compound; symmetry; functional; bare intraband plasma frequency ħω_p [eV]; minimum unscreened plasma energy over polarizations [eV]; lowest bulk plasmon energy [eV]; LSPR quality factor −ε′/ε″ (λ = 633 nm); total solar absorptance of an opaque surface [%]; visible light transmittance of a 10 nm film [%]
Sr3Zn4Sn4 intermetallic; Immm; r2SCAN; 3.66; 2.00; 11.50; 0.06; 45; 28